Simulation summary

Tl2NpBr6 (space group P-31m) was studied in r2SCAN+rVV10 shifted to the HSE06 gap, where its refractive index at 589 nm (E ⊥ c) equals 2.06 and its index of refraction along c at a wavelength of 589 nm equals 1.94.
Within r2SCAN+U, Na2AgMnCl5 (space group Cmc21) is found to have a net magnetization of 0.00 Bohr magnetons per atom.